Computed values

crystal	space group	theory	result
Y₂Pt₉Ga₈	R-3m, no. 166	r²SCAN	volume of the unit cell (hexagonal axes) 955.3 Å³; number of formula units Z 3; volume per atom 16.76 Å³
Li4CuAt5	R3m	r2SCAN+rVV10	volume of the unit cell (hexagonal axes, Z = 3) 1016 Å³